According to r2SCAN + SOC, p-type carriers in LaKO₂ (space group R3̄m) has a Seebeck coefficient at 600 K (doping 1e+18 per cm³) of 822 μV/K, a Seebeck coefficient at 600 K (doping 1e+19 per cm³) of 624 μV/K, a Seebeck coefficient at 600 K (doping 1e+20 per cm³) of 426 μV/K and a Seebeck coefficient at 600 K (doping 1e+21 per cm³) of 235 μV/K.

At the DFT (r2SCAN) level, double perovskite BiYBa₂O₆ (space group Fm3̄m) shows a mean electron effective mass of 0.52 electron masses.